DFT results

[DFT (r2SCAN)] Cu6Se8TiV in No. 115: reflectance (450 nm) = 32 %, reflectance (550 nm) = 27 %, reflectance (633 nm) = 30 %, reflectance (650 nm) = 29 %
[DFT (r2SCAN)] Hf3Pd2N in Cmmm: reflectance (450 nm) = 49 %, reflectance (550 nm) = 52 %, reflectance (633 nm) = 55 %, reflectance (650 nm) = 54 %
[DFT (r2SCAN)] CaNi2Si in No. 166: reflectance (450 nm) = 48 %, reflectance (550 nm) = 42 %, reflectance (633 nm) = 51 %, reflectance (650 nm) = 53 %
[DFT (r2SCAN)] PdPt2Sc3 in No. 164: reflectance (450 nm) = 18 %, reflectance (550 nm) = 52 %, reflectance (633 nm) = 59 %, reflectance (650 nm) = 62 %
[DFT (r2SCAN)] Co2Ga2Y in No. 129: reflectance (450 nm) = 47 %, reflectance (550 nm) = 57 %, reflectance (633 nm) = 59 %, reflectance (650 nm) = 61 %
[DFT (r2SCAN)] AgCaSn in No. 187: reflectance (450 nm) = 57 %, reflectance (550 nm) = 49 %, reflectance (633 nm) = 47 %, reflectance (650 nm) = 48 %
[DFT (r2SCAN)] LaNiPdGa in P-3m1: reflectance (450 nm) = 46 %, reflectance (550 nm) = 50 %, reflectance (633 nm) = 49 %, reflectance (650 nm) = 48 %
[DFT (r2SCAN)] ScMgAgSn in Pmmm: reflectance (450 nm) = 50 %, reflectance (550 nm) = 50 %, reflectance (633 nm) = 51 %, reflectance (650 nm) = 51 %
[DFT (r2SCAN)] Ca2PtGa12 in P4/mmm: reflectance (450 nm) = 61 %, reflectance (550 nm) = 60 %, reflectance (633 nm) = 58 %, reflectance (650 nm) = 57 %
[DFT (r2SCAN)] Zn15Ga in P-6m2: reflectance (450 nm) = 83 %, reflectance (550 nm) = 78 %, reflectance (633 nm) = 75 %, reflectance (650 nm) = 74 %
[r²SCAN+rVV10] LaSbZn in No. 156: reflectance (450 nm) = 41 %, reflectance (550 nm) = 43 %, reflectance (633 nm) = 48 %, reflectance (650 nm) = 49 %
[DFT (r2SCAN)] AgIr5Y6 in No. 71: reflectance (450 nm) = 36 %, reflectance (550 nm) = 47 %, reflectance (633 nm) = 58 %, reflectance (650 nm) = 60 %
[DFT (r2SCAN)] AlCo2Nd2 in No. 71: reflectance (450 nm) = 54 %, reflectance (550 nm) = 55 %, reflectance (633 nm) = 58 %, reflectance (650 nm) = 59 %
[DFT (r2SCAN)] Ba2Pd6ZnB in R-3m: reflectance (450 nm) = 50 %, reflectance (550 nm) = 53 %, reflectance (633 nm) = 54 %, reflectance (650 nm) = 52 %
[DFT (r2SCAN)] Ta14NbRu in Cmmm: reflectance (450 nm) = 50 %, reflectance (550 nm) = 51 %, reflectance (633 nm) = 54 %, reflectance (650 nm) = 56 %
[DFT (r2SCAN)] Co2IrRu in No. 119: reflectance (450 nm) = 72 %, reflectance (550 nm) = 66 %, reflectance (633 nm) = 65 %, reflectance (650 nm) = 65 %